First-principles data

Task: estimate the the Bethe-Salpeter equation for an X-ray absorption spectrum (on r2SCAN's bands) result for CuNOF4 in I4cm.
Answer: O K-edge XANES first-peak cross section (BSE) 9.94 Mb